zinc-blende SiGe (space group F-43m), B on Ge's site next to Ga on Si's site, an ordered alloy; HSE; complex binding energy for EF at the VBM (energy released on pairing) -0.36 eV; complex binding energy for EF at midgap (energy released on pairing) -0.36 eV; complex binding energy for EF at the CBM (energy released on pairing) -0.36 eV; complex binding energy for neutral pair from neutral constituents (energy released on pairing) -0.36 eV
baddeleyite-type hafnium dioxide, complex formed by a magnesium substitutional on hafnium and an yttrium substitutional on hafnium; PBE0; complex binding energy for (Mg(Hf)–Y(Hf))⁻¹ from Mg(Hf)⁰ + Y(Hf)⁻¹ (energy released on pairing) 0.26 eV; complex binding energy for (Mg(Hf)–Y(Hf))⁻³ from Mg(Hf)⁻² + Y(Hf)⁻¹ (energy released on pairing) -0.31 eV
quartz (silicon(IV) oxide) (space group P3_221), complex formed by a carbon substitutional on silicon and a fluorine interstitial; PBE0 (remark: C_Si–F_i(0) can rearrange into a lower defect; C_Si–F_i can rearrange into a lower defect; F_i can rearrange into a lower defect); complex binding energy for (C(Si)–F(i))⁰ from C(Si)⁰ + F(i)⁰ (energy released on pairing) 1.04 eV
wurtzite gallium mononitride, complex formed by an arsenic substitutional on nitrogen and a lithium interstitial; r²SCAN; complex binding energy for (As(N)–Li(i))⁺² from As(N)⁺¹ + Li(i)⁺¹ (energy released on pairing) -0.08 eV; complex binding energy for (As(N)–Li(i))⁺¹ from As(N)⁰ + Li(i)⁺¹ (energy released on pairing) 0.28 eV
cubic gallium monoarsenide, complex formed by a sulfur substitutional on arsenic and a vacancy on the arsenic sublattice; HSE (remark: the host may rearrange around S_As–v_As(0); S_As–v_As can rearrange into a lower defect; v_As can rearrange into a lower defect); complex binding energy for EF at midgap (energy released on pairing) 0.36 eV; complex binding energy for neutral pair from neutral constituents (energy released on pairing) 1.30 eV
monoclinic zirconium oxide, complex formed by a magnesium substitutional on zirconium and a silicon substitutional on zirconium; HSE; complex binding energy for (Mg(Zr)–Si(Zr))⁻² from Mg(Zr)⁻² + Si(Zr)⁰ (energy released on pairing) 0.57 eV
α-aluminium oxide, complex formed by a carbon substitutional on oxygen and a carbon substitutional on oxygen; r²SCAN (remark: C_O–C_O(-4) may not be converged; a level of C_O–C_O may be missing); complex binding energy for (C(O)–C(O))⁻⁴ from C(O)⁻² + C(O)⁻² (energy released on pairing) -0.24 eV
β-gallia, complex formed by a sulfur substitutional on oxygen and a zinc substitutional on gallium; HSE; complex binding energy for (S(O)–Zn(Ga))⁺¹ from S(O)⁺² + Zn(Ga)⁻¹ (energy released on pairing) 1.09 eV; complex binding energy for (S(O)–Zn(Ga))⁻¹ from S(O)⁰ + Zn(Ga)⁻¹ (energy released on pairing) 0.26 eV
hexagonal lanthanum(III) oxide (space group P-3m1), complex formed by an yttrium substitutional on lanthanum and a hydrogen interstitial; HSE; complex binding energy for (Y(La)–H(i))⁺¹ from Y(La)⁰ + H(i)⁺¹ (energy released on pairing) 0.25 eV; complex binding energy for (Y(La)–H(i))⁻¹ from Y(La)⁰ + H(i)⁻¹ (energy released on pairing) 0.10 eV
boron nitride (space group F-43m), complex formed by a sulfur substitutional on nitrogen and a hydrogen interstitial; r²SCAN (remark: S_N–H_i(+2) is lower with its parts further apart); complex binding energy for (S(N)–H(i))⁺² from S(N)⁺¹ + H(i)⁺¹ (energy released on pairing) -1.16 eV
β-trisilicon tetranitride, complex formed by a germanium substitutional on silicon and a titanium substitutional on silicon; HSE; complex binding energy for EF at the VBM (energy released on pairing) -0.02 eV; complex binding energy for EF at midgap (energy released on pairing) -0.02 eV; complex binding energy for neutral pair from neutral constituents (energy released on pairing) -0.02 eV
HfZrO4 (space group Pc), Y on Hf's site next to Y on Hf's site, an ordered alloy; PBE0 (remark: the host may rearrange around Y_Hf–Y_Hf(+1); the host may rearrange around Y_Hf(+1)); complex binding energy for (Y(Hf)–Y(Hf))⁺¹ from Y(Hf)⁰ + Y(Hf)⁺¹ (energy released on pairing) 0.23 eV
zinc blende carborundum, complex formed by an aluminum substitutional on silicon and a phosphorus substitutional on silicon; r²SCAN; complex binding energy for (Al(Si)–P(Si))⁰ from Al(Si)⁻¹ + P(Si)⁺¹ (energy released on pairing) 0.49 eV
2H-aluminium nitride, complex formed by a zinc substitutional on aluminum and a vacancy on the aluminum sublattice; r²SCAN (remark: Zn_Al–v_Al can rearrange into a lower defect; v_Al can rearrange into a lower defect); complex binding energy for (Zn(Al)–V(Al))⁻¹ from Zn(Al)⁻¹ + V(Al)⁰ (energy released on pairing) 0.02 eV; complex binding energy for (Zn(Al)–V(Al))⁻² from Zn(Al)⁻¹ + V(Al)⁻¹ (energy released on pairing) -0.30 eV; complex binding energy for (Zn(Al)–V(Al))⁻³ from Zn(Al)⁻¹ + V(Al)⁻² (energy released on pairing) -0.82 eV
InGaZnO4 (space group P2/m), Al on Zn's site next to N on O's site, an ordered alloy; HSE; complex binding energy for (Al(Zn)–N(O))⁺¹ from Al(Zn)⁺¹ + N(O)⁰ (energy released on pairing) -0.02 eV; complex binding energy for (Al(Zn)–N(O))⁰ from Al(Zn)⁺¹ + N(O)⁻¹ (energy released on pairing) 0.77 eV
hexagonal germanium oxide, complex formed by a silicon substitutional on germanium and a vacancy on the oxygen sublattice; r²SCAN; complex binding energy for (Si(Ge)–V(O))⁰ from Si(Ge)⁰ + V(O)⁰ (energy released on pairing) -1.04 eV